Calculated properties

## NpTbPo4 [Imm2, #44]
r2SCAN+rVV10 results
mean Bader charge (Tb): 1.64 e
mean Bader charge (Np): 1.50 e
mean Bader charge (Po): -0.79 e